FeB-type hafnium monosilicide [Pnma, orthorhombic] was studied in r2SCAN, where its cell volume V (8 atoms) equals 135.1 Å³.
Cs2Hg3Pb2S8 [P-1, triclinic] was studied in PBEsol, where its cell volume equals 438.9 Å³ and its number of formula units Z equals 1.
Within PBE, Cs2CuBiBr6 [P4/mmm, tetragonal] is found to have a unit cell volume (Z = 1) of 368.1 Å³.
Ba2IrPtO6 [P-3m1, trigonal] was studied in MACE-MPA-0 (machine-learned potential), where its cell volume (10 atoms) equals 157.0 Å³ and its volume per atom equals 15.70 Å³.
RbYCr2O6 [P4/mmm, tetragonal] was studied in PET-OMat-S (machine-learned potential), where its volume of the unit cell equals 115.7 Å³ and its number of atoms in the cell equals 10.
Within PBE, Pd2Si3 [P-3m1, trigonal] is found to have a volume of the unit cell of 80.18 Å³, a number of atoms in the cell of 5 and a volume per atom of 16.04 Å³.
Within PBEsol, orthorhombic lithium copper vanadate is found to have a cell volume V (Z = 4) of 281.7 Å³ and a volume per atom of 10.06 Å³.
TiInN2 [P4/mmm] was studied in PBEsol, where its unit-cell volume (Z = 1) equals 44.36 Å³.